formula, symmetry, functional, remark, magnetic moment [μB per formula unit]
As24In27S4, "R3, no. 146", r2SCAN+rVV10, -, 0.00
Ag4BaBi4Sr3, "P2/m, no. 10", r2SCAN+rVV10, -, 0.00
AcNaPo2, "I4_1/amd, no. 141", HSE06 hybrid DFT, -, 0.00
Fe2Al3Si, Fd-3m, r2SCAN meta-GGA, -, 0.00
Gd2PtRu3, "R-3m, no. 166", DFT (PBEsol), another spin order may be lower, 13.82
MoSSe3V, "P3m1, no. 156", HSE06 hybrid DFT, another spin order may be lower, 1.00
PdPt2Ti, "P4mm, no. 99", DFT (PBEsol), doubtful, 0.00
AsIn3Se3, "R3m, no. 160", r2SCAN+rVV10, -, 0.00